Computed values

According to DFT-HSE06, Ni on W's site in WMoSe4 (space group P-6m2) (remark: further charges may be stable) has a transition level below conduction band (+1/0) of 1.21 eV, a transition level above valence band (0/-1) of 0.73 eV and a transition level below conduction band (0/-1) of 0.69 eV.
According to r2SCAN with HSE06 band edges, Al on Zn's site in ZnSnAsP (space group I212121) has a transition level below conduction band (+1/0) of 0.01 eV.
According to r2SCAN with HSE06 band edges, a native O interstitial (O(i)) in wolframite-type ScTaO4 (space group P2/c) has a transition level below conduction band (+3/+2) of 5.26 eV, a transition level above valence band (+2/+1) of 0.79 eV, a transition level below conduction band (+2/+1) of 5.01 eV, a transition level above valence band (+1/0) of 1.13 eV and a transition level below conduction band (+1/0) of 4.68 eV.